First-principles data

With r2SCAN+rVV10, we obtain for amorphous Ge₈P₇Se₅₄S₃₁ (at.%) (remark: a learned potential made the glass; this method failed its lab check; its conductivities tend to be low) a 100 K thermal conductivity by the Allen-Feldman (AF) method of 0.116 W m⁻¹ K⁻¹, a 150 K thermal conductivity by the Allen-Feldman (AF) method of 0.122 W m⁻¹ K⁻¹, a 200 K thermal conductivity by the Allen-Feldman (AF) method of 0.124 W m⁻¹ K⁻¹, a 250 K thermal conductivity by the Allen-Feldman (AF) method of 0.126 W m⁻¹ K⁻¹, a 400 K thermal conductivity by the Allen-Feldman (AF) method of 0.127 W m⁻¹ K⁻¹ and a 500 K thermal conductivity by the Allen-Feldman (AF) method of 0.128 W m⁻¹ K⁻¹.
With r2SCAN+rVV10, we obtain for amorphous (Ta₂O₅)₀.₅₅(TiO₂)₀.₃₅₇(BaO)₀.₀₉₃ (remark: a learned potential made the glass; this method failed its lab check; its conductivities tend to be low) a 600 K thermal conductivity by the Allen-Feldman (AF) method of 0.798 W m⁻¹ K⁻¹.
Calculations on amorphous Sb₄₇Se₅₃ (at.%) with r2SCAN+rVV10 (remark: a learned potential made the glass; this method failed its lab check; its conductivities tend to be low) yield a 100 K thermal conductivity by the Allen-Feldman (AF) method of 0.158 W m⁻¹ K⁻¹, a 150 K thermal conductivity by the Allen-Feldman (AF) method of 0.169 W m⁻¹ K⁻¹, a 200 K thermal conductivity by the Allen-Feldman (AF) method of 0.173 W m⁻¹ K⁻¹, a 250 K thermal conductivity by the Allen-Feldman (AF) method of 0.175 W m⁻¹ K⁻¹, a 400 K thermal conductivity by the Allen-Feldman (AF) method of 0.177 W m⁻¹ K⁻¹ and a 500 K thermal conductivity by the Allen-Feldman (AF) method of 0.178 W m⁻¹ K⁻¹.
Calculations on amorphous Ga₁₉Se₈₁ (at.%) with r2SCAN+rVV10 (remark: a learned potential made the glass; this method failed its lab check; its conductivities tend to be low) yield a 600 K thermal conductivity by the Allen-Feldman (AF) method of 0.151 W m⁻¹ K⁻¹.
With r2SCAN+rVV10, we obtain for amorphous Zr65Ti22Bi13 oxide (remark: a learned potential made the glass; this method failed its lab check; its conductivities tend to be low) a 600 K thermal conductivity by the Allen-Feldman (AF) method of 1.13 W m⁻¹ K⁻¹.
Calculations on amorphous (ZrO₂)₀.₄₀₄(HfO₂)₀.₂₉₅(TiO₂)₀.₂₀₈(La₂O₃)₀.₀₉₃ with r2SCAN+rVV10 (remark: a learned potential made the glass; this method failed its lab check; its conductivities tend to be low) yield a 600 K thermal conductivity by the Allen-Feldman (AF) method of 1.02 W m⁻¹ K⁻¹.
Calculations on amorphous Si90Y10 oxide with r2SCAN+rVV10 (remark: a learned potential made the glass; the cells have voids; this method failed its lab check; its conductivities tend to be low) yield a 100 K thermal conductivity by the Allen-Feldman (AF) method of 0.431 W m⁻¹ K⁻¹, a 150 K thermal conductivity by the Allen-Feldman (AF) method of 0.594 W m⁻¹ K⁻¹, a 200 K thermal conductivity by the Allen-Feldman (AF) method of 0.708 W m⁻¹ K⁻¹, a 250 K thermal conductivity by the Allen-Feldman (AF) method of 0.792 W m⁻¹ K⁻¹, a 400 K thermal conductivity by the Allen-Feldman (AF) method of 0.942 W m⁻¹ K⁻¹ and a 500 K thermal conductivity by the Allen-Feldman (AF) method of 0.998 W m⁻¹ K⁻¹.
Calculations on amorphous B₇₇C₁₂Si₆N₅ (density 1.938 g/cm³) with r2SCAN+rVV10 (remark: a learned potential made the glass; this method failed its lab check; its conductivities tend to be low) yield a 100 K thermal conductivity by the Allen-Feldman (AF) method of 0.379 W m⁻¹ K⁻¹, a 150 K thermal conductivity by the Allen-Feldman (AF) method of 0.631 W m⁻¹ K⁻¹, a 200 K thermal conductivity by the Allen-Feldman (AF) method of 0.841 W m⁻¹ K⁻¹, a 250 K thermal conductivity by the Allen-Feldman (AF) method of 1.00 W m⁻¹ K⁻¹, a 400 K thermal conductivity by the Allen-Feldman (AF) method of 1.29 W m⁻¹ K⁻¹ and a 500 K thermal conductivity by the Allen-Feldman (AF) method of 1.38 W m⁻¹ K⁻¹.
Calculations on amorphous Al₀.₆₉Hf₀.₃₁O₁.₂₀₄N₀.₃₀₁ with r2SCAN+rVV10 (remark: a learned potential made the glass; this method failed its lab check; its conductivities tend to be low) yield a 600 K thermal conductivity by the Allen-Feldman (AF) method of 1.22 W m⁻¹ K⁻¹.
With r2SCAN+rVV10, we obtain for amorphous (ZrO₂)₀.₄₄₄(HfO₂)₀.₃₂₁(Nb₂O₅)₀.₁₄₂(Al₂O₃)₀.₀₉₃ (remark: a learned potential made the glass; this method failed its lab check; its conductivities tend to be low) a 100 K thermal conductivity by the Allen-Feldman (AF) method of 0.425 W m⁻¹ K⁻¹, a 150 K thermal conductivity by the Allen-Feldman (AF) method of 0.607 W m⁻¹ K⁻¹, a 200 K thermal conductivity by the Allen-Feldman (AF) method of 0.745 W m⁻¹ K⁻¹, a 250 K thermal conductivity by the Allen-Feldman (AF) method of 0.846 W m⁻¹ K⁻¹, a 400 K thermal conductivity by the Allen-Feldman (AF) method of 1.01 W m⁻¹ K⁻¹ and a 500 K thermal conductivity by the Allen-Feldman (AF) method of 1.06 W m⁻¹ K⁻¹.
With r2SCAN+rVV10, we obtain for amorphous Ge₃₈As₃₂S₃₀ (at.%) (remark: a learned potential made the glass; this method failed its lab check; its conductivities tend to be low) a 100 K thermal conductivity by the Allen-Feldman (AF) method of 0.202 W m⁻¹ K⁻¹, a 150 K thermal conductivity by the Allen-Feldman (AF) method of 0.221 W m⁻¹ K⁻¹, a 200 K thermal conductivity by the Allen-Feldman (AF) method of 0.229 W m⁻¹ K⁻¹, a 250 K thermal conductivity by the Allen-Feldman (AF) method of 0.234 W m⁻¹ K⁻¹, a 400 K thermal conductivity by the Allen-Feldman (AF) method of 0.239 W m⁻¹ K⁻¹ and a 500 K thermal conductivity by the Allen-Feldman (AF) method of 0.240 W m⁻¹ K⁻¹.
With r2SCAN+rVV10, we obtain for amorphous Hf₀.₄₁Al₀.₃₉Si₀.₂O₀.₈₁N₀.₆₆₃ (remark: a learned potential made the glass; this method failed its lab check; its conductivities tend to be low) a 600 K thermal conductivity by the Allen-Feldman (AF) method of 1.02 W m⁻¹ K⁻¹.
With r2SCAN+rVV10, we obtain for amorphous Zr76Ta24 oxide (remark: a learned potential made the glass; this method failed its lab check; its conductivities tend to be low) a 100 K thermal conductivity by the Allen-Feldman (AF) method of 0.447 W m⁻¹ K⁻¹, a 150 K thermal conductivity by the Allen-Feldman (AF) method of 0.636 W m⁻¹ K⁻¹, a 200 K thermal conductivity by the Allen-Feldman (AF) method of 0.774 W m⁻¹ K⁻¹, a 250 K thermal conductivity by the Allen-Feldman (AF) method of 0.873 W m⁻¹ K⁻¹, a 400 K thermal conductivity by the Allen-Feldman (AF) method of 1.03 W m⁻¹ K⁻¹ and a 500 K thermal conductivity by the Allen-Feldman (AF) method of 1.08 W m⁻¹ K⁻¹.
Calculations on amorphous C₄₈Si₃₉N₁₃ (density 2.506 g/cm³) with r2SCAN+rVV10 (remark: a learned potential made the glass; this method failed its lab check; its conductivities tend to be low) yield a 100 K thermal conductivity by the Allen-Feldman (AF) method of 0.482 W m⁻¹ K⁻¹, a 150 K thermal conductivity by the Allen-Feldman (AF) method of 0.753 W m⁻¹ K⁻¹, a 200 K thermal conductivity by the Allen-Feldman (AF) method of 0.943 W m⁻¹ K⁻¹, a 250 K thermal conductivity by the Allen-Feldman (AF) method of 1.07 W m⁻¹ K⁻¹, a 400 K thermal conductivity by the Allen-Feldman (AF) method of 1.27 W m⁻¹ K⁻¹ and a 500 K thermal conductivity by the Allen-Feldman (AF) method of 1.32 W m⁻¹ K⁻¹.
Calculations on amorphous Al55Si45 oxynitride with 6% N with r2SCAN+rVV10 (remark: a learned potential made the glass; this method failed its lab check; its conductivities tend to be low) yield a 600 K thermal conductivity by the Allen-Feldman (AF) method of 1.34 W m⁻¹ K⁻¹.
Calculations on amorphous Ge₇Sb₂₃Te₂₄Se₄₆ (at.%) with r2SCAN+rVV10 (remark: a learned potential made the glass; this method failed its lab check; its conductivities tend to be low) yield a 100 K thermal conductivity by the Allen-Feldman (AF) method of 0.137 W m⁻¹ K⁻¹, a 150 K thermal conductivity by the Allen-Feldman (AF) method of 0.143 W m⁻¹ K⁻¹, a 200 K thermal conductivity by the Allen-Feldman (AF) method of 0.146 W m⁻¹ K⁻¹, a 250 K thermal conductivity by the Allen-Feldman (AF) method of 0.147 W m⁻¹ K⁻¹, a 400 K thermal conductivity by the Allen-Feldman (AF) method of 0.149 W m⁻¹ K⁻¹ and a 500 K thermal conductivity by the Allen-Feldman (AF) method of 0.149 W m⁻¹ K⁻¹.
With r2SCAN+rVV10, we obtain for amorphous Si₀.₇Zr₀.₂₁B₀.₀₉O₁.₅₂₁N₀.₂₉ (remark: a learned potential made the glass; this method failed its lab check; its conductivities tend to be low) a 600 K thermal conductivity by the Allen-Feldman (AF) method of 0.943 W m⁻¹ K⁻¹.
Calculations on amorphous Ge₃₆Si₁₇Sb₁₆Te₃₁ (at.%) with r2SCAN+rVV10 (remark: a learned potential made the glass; this method failed its lab check; its conductivities tend to be low) yield a 100 K thermal conductivity by the Allen-Feldman (AF) method of 0.148 W m⁻¹ K⁻¹, a 150 K thermal conductivity by the Allen-Feldman (AF) method of 0.157 W m⁻¹ K⁻¹, a 200 K thermal conductivity by the Allen-Feldman (AF) method of 0.161 W m⁻¹ K⁻¹, a 250 K thermal conductivity by the Allen-Feldman (AF) method of 0.162 W m⁻¹ K⁻¹, a 400 K thermal conductivity by the Allen-Feldman (AF) method of 0.165 W m⁻¹ K⁻¹ and a 500 K thermal conductivity by the Allen-Feldman (AF) method of 0.165 W m⁻¹ K⁻¹.
Calculations on amorphous (ZrO₂)₀.₅₈₈(Bi₂O₃)₀.₁₇₆(TiO₂)₀.₂₃₅ with r2SCAN+rVV10 (remark: a learned potential made the glass; this method failed its lab check; its conductivities tend to be low) yield a 100 K thermal conductivity by the Allen-Feldman (AF) method of 0.366 W m⁻¹ K⁻¹, a 150 K thermal conductivity by the Allen-Feldman (AF) method of 0.518 W m⁻¹ K⁻¹, a 200 K thermal conductivity by the Allen-Feldman (AF) method of 0.630 W m⁻¹ K⁻¹, a 250 K thermal conductivity by the Allen-Feldman (AF) method of 0.709 W m⁻¹ K⁻¹, a 400 K thermal conductivity by the Allen-Feldman (AF) method of 0.834 W m⁻¹ K⁻¹ and a 500 K thermal conductivity by the Allen-Feldman (AF) method of 0.872 W m⁻¹ K⁻¹.
Calculations on amorphous Si₀.₆₇La₀.₃₃O₀.₉₃₇N₀.₅₉₉ with r2SCAN+rVV10 (remark: a learned potential made the glass; this method failed its lab check; its conductivities tend to be low) yield a 100 K thermal conductivity by the Allen-Feldman (AF) method of 0.337 W m⁻¹ K⁻¹, a 150 K thermal conductivity by the Allen-Feldman (AF) method of 0.475 W m⁻¹ K⁻¹, a 200 K thermal conductivity by the Allen-Feldman (AF) method of 0.577 W m⁻¹ K⁻¹, a 250 K thermal conductivity by the Allen-Feldman (AF) method of 0.652 W m⁻¹ K⁻¹, a 400 K thermal conductivity by the Allen-Feldman (AF) method of 0.784 W m⁻¹ K⁻¹ and a 500 K thermal conductivity by the Allen-Feldman (AF) method of 0.831 W m⁻¹ K⁻¹.
With r2SCAN+rVV10, we obtain for amorphous Hf48Ti22La20Ba10 oxide (remark: a learned potential made the glass; this method failed its lab check; its conductivities tend to be low) a 100 K thermal conductivity by the Allen-Feldman (AF) method of 0.362 W m⁻¹ K⁻¹, a 150 K thermal conductivity by the Allen-Feldman (AF) method of 0.489 W m⁻¹ K⁻¹, a 200 K thermal conductivity by the Allen-Feldman (AF) method of 0.585 W m⁻¹ K⁻¹, a 250 K thermal conductivity by the Allen-Feldman (AF) method of 0.654 W m⁻¹ K⁻¹, a 400 K thermal conductivity by the Allen-Feldman (AF) method of 0.767 W m⁻¹ K⁻¹ and a 500 K thermal conductivity by the Allen-Feldman (AF) method of 0.802 W m⁻¹ K⁻¹.
With r2SCAN+rVV10, we obtain for amorphous Ge₂₈Te₆₂Se₁₀ (at.%) (remark: a learned potential made the glass; this method failed its lab check; its conductivities tend to be low) a 100 K thermal conductivity by the Allen-Feldman (AF) method of 0.122 W m⁻¹ K⁻¹, a 150 K thermal conductivity by the Allen-Feldman (AF) method of 0.127 W m⁻¹ K⁻¹, a 200 K thermal conductivity by the Allen-Feldman (AF) method of 0.128 W m⁻¹ K⁻¹, a 250 K thermal conductivity by the Allen-Feldman (AF) method of 0.129 W m⁻¹ K⁻¹, a 400 K thermal conductivity by the Allen-Feldman (AF) method of 0.130 W m⁻¹ K⁻¹ and a 500 K thermal conductivity by the Allen-Feldman (AF) method of 0.130 W m⁻¹ K⁻¹.
With r2SCAN+rVV10, we obtain for amorphous C53Si26N14O7 at 2.955 g/cm³ (remark: a learned potential made the glass; this method failed its lab check; its conductivities tend to be low) a 100 K thermal conductivity by the Allen-Feldman (AF) method of 0.443 W m⁻¹ K⁻¹, a 150 K thermal conductivity by the Allen-Feldman (AF) method of 0.741 W m⁻¹ K⁻¹, a 200 K thermal conductivity by the Allen-Feldman (AF) method of 0.983 W m⁻¹ K⁻¹, a 250 K thermal conductivity by the Allen-Feldman (AF) method of 1.17 W m⁻¹ K⁻¹, a 400 K thermal conductivity by the Allen-Feldman (AF) method of 1.49 W m⁻¹ K⁻¹ and a 500 K thermal conductivity by the Allen-Feldman (AF) method of 1.61 W m⁻¹ K⁻¹.
With r2SCAN+rVV10, we obtain for amorphous (Al₂O₃)₀.₆(HfO₂)₀.₁₆(ZrO₂)₀.₁₆(SiO₂)₀.₀₈ (remark: a learned potential made the glass; this method failed its lab check; its conductivities tend to be low) a 600 K thermal conductivity by the Allen-Feldman (AF) method of 1.40 W m⁻¹ K⁻¹.